First-principles data

crystal, functional, remark, static permittivity of the film's bulk crystal along the normal, electronic permittivity of the film's bulk crystal along the normal
SiO2(101) (P41212)/ZrS2 monolayer, r²SCAN+rVV10, this method missed its lab check, 4.01, 2.25
trigonal SiO2(10-10)/fluorite-type NiSi2(110), r²SCAN+rVV10, this method missed its lab check, 4.51, 2.43
P42/nmc ZrO2(001) on monolayer MoTe2, r²SCAN+rVV10, this method missed its lab check, 18.1, 4.73
rock-salt MgO(100)/fcc Au(100), r²SCAN+rVV10, this method missed its lab check, 9.38, 3.01
hexagonal BN(0001)/cubic HfN(100), r²SCAN+rVV10, this method missed its lab check, 3.34, 2.77